Simulation summary

Crystal & Symmetry & Functional & Remark & Total magnetic moment [μB per formula unit] \\
\hline
Ca$_3$GaAs$_3$ & Pnma, No. 62 & r2SCAN & - & 0.00 \\
VRh2Pd & P4/mmm & r2SCAN & - & 0.00 \\
BaFeTe$_3$ & Amm2, No. 38 & r2SCAN & the magnetic order is undecided & 0.00 \\
MgHfTeO$_6$ & P312, No. 149 & HSE06 & - & 0.00 \\
Ag$_2$NiCr$_3$O$_8$ & R$\bar{3}$m, No. 166 & r2SCAN & another spin order may be lower & 7.99 \\
CsB$_2$C$_4$ & P$\bar{6}$2m, No. 189 & r2SCAN & - & 0.00 \\
Ag2GaAlTe4 & I-4 & r2SCAN & - & 0.00 \\
CrCu$_3$ & Pm$\bar{3}$m, No. 221 & PBEsol & not the ground state & 4.11 \\
BaNi$_3$Mn$_4$O$_{12}$ & R$\bar{3}$, No. 148 & PBE+U & another spin order may be lower & 18.0 \\
Mg7Zn2Fe21O39N & Cm & r2SCAN & - & 65.00 \\
Zr$_2$TiTaP$_2$ & Immm, No. 71 & r2SCAN & - & 0.00 \\
La$_2$Mg$_4$CoPt & Amm2, No. 38 & r2SCAN & - & 1.29 \\
Co$_3$PtNi$_2$ & I4$_1$/amd, No. 141 & r2SCAN & another spin order may be lower & 7.48 \\
MnGe(BO$_3$)$_2$ & R$\bar{3}$, No. 148 & r²SCAN+U & - & 0.00 \\
α-titanium(III) chloride & R$\bar{3}$, No. 148 & r²SCAN+D3(BJ) & - & 1.0 \\
LiAl(CO$_3$)$_2$ & P$\bar{3}$1c, No. 163 & r2SCAN & - & 0.00 \\
Li$_2$PdPtH$_2$ & Cmmm, No. 65 & r2SCAN & - & 0.00 \\
Li2AgF6 & P42/mnm & r2SCAN & - & 0.00 \\
ZnBe$_2$S$_3$ & Cc, No. 9 & r²SCAN+rVV10 & - & 0.00 \\
Na$_4$AsH & I4$_1$/a, No. 88 & r2SCAN & - & 0.00 \\
Bi$_2$GeS$_4$ & R$\bar{3}$m, No. 166 & rev-vdW-DF2 & - & 0.00 \\
SnV$_4$O$_{12}$ & P$\bar{1}$, No. 2 & r2SCAN & - & 0.00 \\
iron(III) antimonate (FeSbO$_4$) & C2, No. 5 & mBEEF & - & 0.00 \\
NaLa3I4 & P63mc & r²SCAN+rVV10 & - & 1.51 \\